Computed values

## La$_5$Ge$_3$N in Pnma
r2SCAN+rVV10 results
volume of the conventional unit cell (36 atoms): 944.6 Å³

## CaGa2SiPN3 in Cm
OFR2 results
cell volume: 220.7 Å³
number of formula units Z: 2
volume per atom: 13.79 Å³

## WZnAl$_2$ in P4/nmm
DFT-PBEsol results
unit cell volume: 115.7 Å³
number of atoms in the cell: 8

## NbMnAs in P-62m
DFT-PBE results
cell volume (9 atoms): 133.0 Å³
volume per atom: 14.78 Å³